Within GGA-PBEsol, BaCuAgGeS3Se (#1) is found to have a unit cell volume of 184.9 Å³ and a number of atoms in the cell of 8.
Within EAM (force field), Fe2PtNi (#139) is found to have a cell volume V (8 atoms) of 94.25 Å³ and a volume per atom of 11.78 Å³.
Within SevenNet-l3i5 (machine-learned potential), Mn2IrCo2AuAl2 (Imma) (remark: doubtful: it relaxed to a cell whose proportions differ from the given one's by over 8%) is found to have a unit cell volume of 435.7 Å³ and a number of atoms in the cell of 32.
Mo3Al2Ge4 (#5) was studied in r2SCAN meta-GGA, where its cell volume V (18 atoms) equals 268.9 Å³ and its volume per atom equals 14.94 Å³.
Within PBE0, Bi3O4Cl (#15) is found to have a unit-cell volume (Z = 4) of 617.9 Å³.
Within AM05, B2 MgAu (#221) is found to have a unit cell volume of 34.55 Å³ and a number of formula units Z of 1.
CsGd2Ag3Te5 (Cmcm) was studied in PBE+U, where its unit cell volume (44 atoms) equals 1427 Å³.
HfCrSi (#129) was studied in r2SCAN meta-GGA, where its cell volume equals 96.12 Å³ and its number of atoms in the cell equals 6.
IrAgCu2 (#10) was studied in MACE-MPA-0 (machine-learned potential), where its unit cell volume equals 56.75 Å³ and its number of formula units Z equals 1.
MgYAu2Cd2 (#164) was studied in AM05, where its unit cell volume (6 atoms) equals 123.7 Å³.
Within DFT-LDA, 2H-WSe2 is found to have a cell volume V (6 atoms) of 117.7 Å³.
Within r2SCAN meta-GGA, Cs2AgH3 (#15) is found to have a conventional cell volume (24 atoms) of 625.7 Å³.
Within r2SCAN meta-GGA, RbScPo2 (#166) is found to have a volume of the conventional unit cell (hexagonal axes) of 443.6 Å³, a number of formula units Z of 3 and a volume per atom of 36.97 Å³.
GaS (#164) was studied in HSE06+D3, where its cell volume V equals 87.29 Å³ and its number of atoms in the cell equals 4.
Within r2SCAN meta-GGA, PbCuScS3 (P21/m) is found to have a volume of the conventional unit cell (12 atoms) of 249.5 Å³.
Within GGA-PBEsol, Pd3PtSi2 (#122) is found to have a unit cell volume of 363.0 Å³ and a number of formula units Z of 4.
Within DFT-LDA, TiTe3 (#11) is found to have a unit cell volume of 207.5 Å³ and a number of formula units Z of 2.
Within optB88-vdW, Nb5In (P4/mmm) is found to have a volume of the conventional unit cell of 112.6 Å³ and a number of atoms in the cell of 6.
NiW2O6 (#136) was studied in r²SCAN+U, where its volume of the unit cell equals 193.7 Å³ and its number of formula units Z equals 2.
Within GGA-PBEsol, MoIr (#166) is found to have a conventional cell volume (hexagonal axes, Z = 3) of 87.69 Å³ and a volume per atom of 14.62 Å³.
LuAlP2 (P3m1) was studied in GGA-PBE, where its cell volume (4 atoms) equals 100.2 Å³.
Within GGA-PBE, WNb (#65) is found to have a unit cell volume (4 atoms) of 67.73 Å³.
Na3LiSe2 (P-4m2) was studied in HSE06 hybrid DFT, where its unit cell volume (6 atoms) equals 145.4 Å³.
Within r2SCAN meta-GGA, RuNi3CuAl5 (#99) is found to have a unit cell volume of 123.2 Å³ and a number of atoms in the cell of 10.